Computed values

| formula | symmetry | case | method | remark | result |
|---|---|---|---|---|---|
| Y<sub>3</sub>Pd<sub>2</sub>Si<sub>3</sub> | Cmcm | hole-type charge carriers | HSE06 with spin–orbit coupling | - | Seebeck coefficient at 300 K (doping 1e+18 per cm³) 3 μV/K; Seebeck coefficient at 300 K (doping 1e+19 per cm³) 3 μV/K |
| RbLi2AcSb2 | P-3m1 | - | r2SCAN+rVV10 | - | nearest neighbours (Li–Sb) 2.80 Å; nearest neighbours (Ac–Sb) 3.43 Å; nearest neighbours (Rb–Li) 3.69 Å |
| ZnRhF<sub>5</sub> | C2/c | O-for-F substitution, crystallographic site 4e, x/a = 0, y/b = 0.12, z/c = 0.25 | r2SCAN with HSE06 band edges | further charges may be stable | unpaired electrons (charge 0) 1; unpaired electrons (charge -1) 0.00 |
| La<sub>3</sub>Te<sub>2</sub>S | P-3m1 | - | r²SCAN | - | root mean square Fermi speed 0.49 ×10⁶ m/s; coupling weighted logarithmic mean phonon energy 10 meV; coupling weighted root mean square phonon energy 13 meV; lambda times mean square phonon energy 71 meV²; phonon energy below which half of lambda lies 10 meV; highest phonon energy 30 meV |
| MgCrTeO<sub>6</sub> | P312 | - | PBEsol | - | lowest optical phonon at the zone centre (negative if imaginary) 157.8 cm⁻¹ |
| alpha-gallium(III) nitride | - | B-Li pair (B<sub>Ga</sub>–Li<sub>i</sub>) | r²SCAN | - | binding energy (positive if they attract) (B_Ga(0) + Li_i(+1) → B_Ga–Li_i(+1)) 0.20 eV |
| KAgC2 | P4/mmm | - | r²SCAN | - | volume 23.9 Å³ per atom |
| Tl<sub>2</sub>Ce<sub>2</sub>NpS<sub>6</sub> | C2/m | - | r2SCAN+rVV10 | - | net moment 0.45 μB per atom |
| Sr<sub>2</sub>MgSb<sub>2</sub> | Cmc2<sub>1</sub> | uniaxial strain ε = -2.4% along [001] | PET-MAD-S 1.6 (machine-learned potential) | - | lowest optical phonon at the zone centre (negative if imaginary) 61.82 cm⁻¹ |
| Mg2ZrTiN4 | P2/m | - | HSE06 | - | calculated band gap 1.56 eV |
| sulvanite-type copper tantalum telluride | - | temperature: 600, bands: hse06, carriers: holes, doping: 19 | strained cells' levels (r2SCAN, without spin-orbit coupling) | - | holes' deformation potential 1.0 eV |
| AcCoPaO<sub>5</sub> | C2/c | - | r2SCAN+U shifted to the HSE06 gap | - | refractive index at 589 nm (at 18° from c) 1.95; refractive index at 589 nm (along b) 2.03; refractive index at 589 nm (at 39° from a) 2.04 |
| Mg<sub>4</sub>Zn<sub>3</sub>O<sub>7</sub> | R3m | - | r²SCAN | - | mean electron mass 0.37 electron masses |
| CaPt<sub>6</sub>B<sub>4</sub> | P-3m1 | - | r²SCAN | - | permittivity at 633 nm (ε1) -5.4; permittivity at 633 nm (ε2) 16 |
| KGd(CO3)2 | C2/c | - | r²SCAN | - | elastic constant (C44) 13.4 GPa; elastic constant (C55) 24.1 GPa; elastic constant (C66) 65.4 GPa; elastic constant (C15) 4.9 GPa; elastic constant (C25) -7.4 GPa; elastic constant (C35) 3.7 GPa |
| ZrFePt6 | P4/mmm | - | r²SCAN | - | resistivity times mean free path along worst axis 23.2 ×10⁻¹⁶ Ω m² |
| Ti<sub>2</sub>WSi<sub>2</sub> | P4/mbm | neutral Ti vacancy, 30 atoms/cell | r²SCAN | - | mean outward shift of the defect site's first shell of neighbours -0.157 Å; largest shift of a host atom 0.261 Å |
| LiTaTeO<sub>6</sub> | P-31c | - | HSE06 | - | calculated least direct gap 4.15 eV; calculated band gap with spin-orbit coupling 4.02 eV |
| VSn2S3Se3 | R3 | -1.2% biaxial strain in the (0001) plane | rVV10 | - | lowest optical phonon at the zone centre (negative if imaginary) 47.44 cm⁻¹ |
| SrV<sub>2</sub>(P<sub>2</sub>O<sub>7</sub>)<sub>2</sub> | P-1 | - | r2SCAN+U | - | hole mass (at 41° from the normal to the ab plane) 4.6 m_e; hole mass (at 35° from a) 27 m_e |
| Mg<sub>8</sub>Be<sub>8</sub>PbSn<sub>15</sub>P<sub>32</sub> | P1 | - | r2SCANh | - | volume 22.3 Å³ per atom |
| MnGaSe<sub>3</sub> | Pnma | 300 K | r²SCAN | metallic, and in good metals electrons carry most of the heat; the lattice part leaves out scattering by electrons, so may be too high | lattice thermal conductivity 2.2 W/(m K); isotopically pure lattice thermal conductivity 2.2 W/(m K); lattice thermal conductivity in 100 nm grains 1.5 W/(m K); lattice thermal diffusivity 1.4 mm²/s; isochoric heat capacity 1.60 MJ/(m³ K); heat capacity weighted anharmonic linewidth percent of frequency 2.7 |
| CaMg<sub>2</sub>As<sub>2</sub>(0001) [P-3m1]/MnTiO<sub>3</sub>(0001) [R-3] interface | - | - | r2SCAN+rVV10 with HSE06 band edges | - | valence offset (film less substrate) 2.04 eV; conduction offset (film less substrate) 0.53 eV |
| V<sub>3</sub>Ge(100) [Pm-3n]/TaN(100) [Fm-3m] junction | - | - | r2SCAN+rVV10 | - | work of separation 3.22 J/m²; shortest distance across 1.94 Å; contact potential 0.678 eV |
| BaIn<sub>2</sub>Sn<sub>2</sub> | I4/mmm | - | r²SCAN | - | plasma frequency 3.90 eV; rms Fermi velocity 6.77 ×10⁵ m/s; resistivity times mean free path 24.0 ×10⁻¹⁶ Ω m²; lowest plasma frequency 2.23 eV; highest plasma frequency 4.51 eV; resistivity times mean free path along best axis 18.7 ×10⁻¹⁶ Ω m² |
| Fr<sub>2</sub>LaInCl<sub>6</sub> | Fm-3m | - | r2SCAN+rVV10 | - | energy above hull 78 meV/atom; density 3.99 g/cm³; formation energy with spin-orbit coupling -2.216 eV/atom |
| La<sub>8</sub>C<sub>3</sub>N | P6<sub>3</sub>mc | - | r²SCAN | - | resistivity times mean free path along worst axis 117 ×10⁻¹⁶ Ω m² |
| AuSb | Cmcm | - | HSE06 | doubtful: it relaxed to a cell whose proportions differ from the given one's by over 8% | density of states within about 0.2 eV of the Fermi level 0.291 states/eV per atom; mean Fermi velocity 8.054 10⁵ m/s |
| BaSr2ZrO5 | Immm | electrons | r2SCAN with spin–orbit coupling | - | Seebeck coefficient at 900 K (doping 1e+18 per cm³) -686 μV/K; Seebeck coefficient at 900 K (doping 1e+19 per cm³) -488 μV/K; Seebeck coefficient at 900 K (doping 1e+20 per cm³) -294 μV/K; Seebeck coefficient at 900 K (doping 1e+21 per cm³) -120 μV/K |
| Zr<sub>2</sub>NiZn<sub>3</sub> | P6<sub>3</sub>/mmc | - | r²SCAN | - | nearest neighbours (Ni–Zn) 2.55 Å; nearest neighbours (Zr–Zn) 2.97 Å |
| Sr<sub>4</sub>BaS<sub>5</sub> | I4/mmm | - | PBEsol | - | lowest optical phonon at the zone centre (negative if imaginary) 46.42 cm⁻¹; mean electronic relative permittivity 4.884; long-wavelength refractive index (mean over directions) 2.210; birefringence (extraordinary less ordinary index) -0.002 |
| BaCu<sub>2</sub>GaS<sub>4</sub> | I-42m | - | r²SCAN | - | elastic constant (C11) 100 GPa; elastic constant (C12) 73.3 GPa; elastic constant (C13) 44.7 GPa; elastic constant (C33) 68.8 GPa; elastic constant (C44) 23.9 GPa; elastic constant (C66) 34.1 GPa |